Computed values

At the DFT (PBE) level, α-Si3N4 ((0001)-plane biaxial strain: +1%) shows a mean electron mass of 0.73 m_e. Measurements on Si3N4 (amorphous) find an electron mass of 0.5 m_e (film, approximate value).

At the r²SCAN+rVV10, averaged at 300 K level, MgNaSb (Pnma) shows a mean hole mass of 0.59 mₑ.

At the HSE06 hybrid DFT level, In2CS (R3m) shows a computed smallest direct gap of 0.300 eV.

According to r2SCAN meta-GGA, hcp Mg (P63/mmc) (remark: doubtful) has an electron-phonon coupling constant λ of 0.230. Experimentally, it has an electron–phonon coupling constant of 0.29 (hcp, tunnelling, proximity tunnel effect).